Calculated properties

| Formula | Space group | System | Method | Result |
|---|---|---|---|---|
| hexagonal scandium titanium tin nitride ScTiSnN | #187 | - | PBEsol+DMFT | Sommerfeld coefficient γ 5.352 mJ/(mol K²) |
| tetragonal intermetallic NbPt6In | #123 | - | r2SCAN | energy above hull (E_hull) 0.0 meV/atom; cohesive energy E_c 5.99 eV per atom; density of states at the Fermi energy 0.15 per eV per atom; γ_band 2.88 mJ/(mol K²); density 17.96 g/cc; ΔH_f (incl. SOC) -0.593 eV per atom |
| cubic barium strontium niobium oxide BaSrNb2O6 | #225 | under 7.5 GPa pressure | PBEsol+DMFT | Sommerfeld coefficient γ 7.65 mJ/(mol K²) |
| NiZn2O4 | Imma | -0.75% biaxial strain in the (010) plane | PBEsol+DMFT | Sommerfeld coefficient γ 14.903 mJ/(mol K²) |
| Ti4V2In3C3 | C2/c | - | r2SCAN | energy above hull (E_hull) 0.0 meV/atom; cohesive energy E_c 5.52 eV per atom; density of states at the Fermi energy 0.46 per eV per atom; γ_band 13.1 mJ/(mol K²); density 6.49 g/cc |
| monoclinic yttrium iridium silicide Y3Ir7Si4 | #12 | - | r2SCAN | energy above hull (E_hull) 67 meV/atom; cohesive energy E_c 6.81 eV per atom; density of states at the Fermi energy 0.33 per eV per atom; γ_band 11.1 mJ/(mol K²); density 12.61 g/cc; ΔH_f (incl. SOC) -1.017 eV per atom |
| monoclinic intermetallic Ti4NbIr | #12 | - | r2SCAN | energy above hull (E_hull) 22 meV/atom; cohesive energy E_c 5.77 eV per atom; density of states at the Fermi energy 1.06 per eV per atom; γ_band 14.94 mJ/(mol K²); density 8.09 g/cc; ΔH_f (incl. SOC) -0.389 eV per atom |
| CoNi2Ga | P4/mmm | - | PBEsol+DMFT | Sommerfeld coefficient γ 45.00 mJ/(mol K²) |
| tetragonal intermetallic NbPdAu2 | #123 | - | r2SCAN | energy above hull (E_hull) 85 meV/atom; cohesive energy E_c 4.52 eV per atom; density of states at the Fermi energy 0.48 per eV per atom; γ_band 4.52 mJ/(mol K²); density 14.74 g/cc; ΔH_f (incl. SOC) -0.205 eV per atom |
| tetragonal Ca4AsPO | #107 | - | r2SCAN | vibrational contribution to the entropy at 50 K 17.5 J/(mol K); vibrational contribution to the entropy at 100 K 66.5 J/(mol K); vibrational contribution to the entropy at 200 K 151.9 J/(mol K); vibrational contribution to the entropy at 298 K 212.1 J/(mol K); vibrational contribution to the entropy at 600 K 328.3 J/(mol K); vibrational contribution to the entropy at 1000 K 415.8 J/(mol K) |
| orthorhombic strontium nickel nitride SrNiN | #62 | - | r2SCAN | energy above hull (E_hull) 0.0 meV/atom; cohesive energy E_c 4.40 eV per atom; density of states at the Fermi energy 0.07 per eV per atom; γ_band 0.45 mJ/(mol K²); density 5.11 g/cc |
| trigonal intermetallic Ca6IrAu | #163 | - | r2SCAN | energy above hull (E_hull) 47 meV/atom; cohesive energy E_c 3.25 eV per atom; density of states at the Fermi energy 0.64 per eV per atom; γ_band 12.08 mJ/(mol K²); density 3.70 g/cc; ΔH_f (incl. SOC) -0.359 eV per atom |
| trigonal NbSnS2Se2 | #164 | ε_biax = +1% in the (0001) plane | PBEsol+DMFT | Sommerfeld coefficient γ 7.368 mJ/(mol K²) |
| triclinic nickel rhodium selenide Ni2RhSe4 | #2 | - | r2SCAN | energy above hull (E_hull) 28 meV/atom; cohesive energy E_c 3.95 eV per atom; density of states at the Fermi energy 0.47 per eV per atom; γ_band 7.77 mJ/(mol K²); density 7.22 g/cc |
| tetragonal lithium tantalum oxide Li4TaO5 | #87 | - | r2SCAN | energy above hull (E_hull) 110 meV/atom; cohesive energy E_c 5.22 eV per atom; density of states at the Fermi energy 0.21 per eV per atom; γ_band 4.9 mJ/(mol K²); density 5.31 g/cc; ΔH_f (incl. SOC) -2.376 eV per atom |
| B2 VRu | #221 | - | PBEsol+DMFT | Sommerfeld coefficient γ 10.048 mJ/(mol K²) |